DFT results

- Ga2Al2BiAs3 in Fmm2, #42: GGA-PBEsol unit cell volume (32 atoms) 797.7 Å³